First-principles data

Li2CuTaTe4 in #111, compare: mixture / BEEF-vdW / formation energy in BEEF-vdW: -0.540 eV per atom / spread of the formation energy over BEEF-vdW's ensemble: 0.082 eV per atom / spread of the energy above the mixture of its competing phases: 42 meV per atom / share of the ensemble in which it lies below the mixture of its competing phases: 29 %